Simulation summary

compound; space group; case; theory; remark; calculated band gap [eV]
monoclinic Zr5Ta; No. 8; -; DFT-r2SCAN; -; 0.0
tetragonal MnIr3; No. 123; -; PBEsol+SOC; not the ground state; 0.0
monoclinic bismuth orthoborate (BiBO3); No. 13; -; DFT-HSE06; -; 3.8
orthorhombic InGa2N3; No. 44; ε_biax = +1% in the (100) plane; DD-PBE0; -; 1.4